Computed values

According to r2SCAN, orthorhombic vanadyl molybdate (Pnma) has a volume of the unit cell (Z = 4) of 360.6 Å³. According to PBEsol, Zr5NbC5 (C2/m) has a volume of the unit cell of 296.3 Å³ and a number of formula units Z of 2. According to r2SCAN, tetragonal ZrIr₂Fe (P4/mmm) (remark: doubtful: it relaxed to a cell whose proportions differ from the given one's by over 8%) has a volume of the unit cell (Z = 1) of 61.93 Å³. At the r2SCAN level, hcp holmium (P6₃/mmc) shows a volume of the unit cell of 63.28 Å³ and a number of atoms in the cell of 2. At the PET-OMAD-S (machine-learned potential) level, Ta2C (R-3m) shows a volume of the unit cell (hexagonal axes, 9 atoms) of 123.9 Å³. At the HISS level, In4PAsSb2 (Amm2) shows a volume of the unit cell of 484.3 Å³ and a number of atoms in the cell of 16. According to r2SCAN+rVV10, tetragonal potassium hexabromotellurate has a volume of the unit cell (Z = 2) of 590.8 Å³ and a volume per atom of 32.82 Å³. According to LDA, orthorhombic GaAlSbAs (I2₁2₁2₁) has a volume of the unit cell of 405.7 Å³ and a number of formula units Z of 4. According to PBEsol, rock-salt NbC (Fm-3m) has a volume of the unit cell of 88.01 Å³ and a number of atoms in the cell of 8. According to PET-OMat-S (machine-learned potential), trigonal AgNiSb₂ (P3̄m1) has a volume of the unit cell (4 atoms) of 83.57 Å³. At the r2SCAN level, Sr3Pt3Zn8 (Immm) shows a volume of the unit cell of 576.2 Å³ and a number of atoms in the cell of 28. At the r2SCAN+rVV10 level, tetragonal Ba₅B₁₈ (P4/mmm) shows a volume of the unit cell (23 atoms) of 337.4 Å³ and a volume per atom of 14.67 Å³. According to r2SCAN, orthorhombic ZrTiB₂ (Amm2) has a volume of the unit cell of 97.04 Å³ and a number of formula units Z of 2. At the r2SCAN level, K2OsO4 (I4/mmm) shows a volume of the unit cell of 199.8 Å³ and a number of formula units Z of 2. According to PET-MAD-S 1.6 (machine-learned potential), spinel CdAl2O4 (Fd-3m) has a volume of the unit cell of 588.1 Å³ and a number of atoms in the cell of 56. At the LDA level, gray arsenic shows a volume of the unit cell (hexagonal axes) of 128.1 Å³ and a number of atoms in the cell of 6.